According to r²SCAN+rVV10, bismuth indium sulfide (BiInS2) [R-3m] has an elastic constant (C11) of 96.6 GPa, an elastic constant (C12) of 42.5 GPa, an elastic constant (C13) of 33.6 GPa, an elastic constant (C33) of 224 GPa, an elastic constant (C44) of 5.3 GPa and an elastic constant (C14) of 2.3 GPa.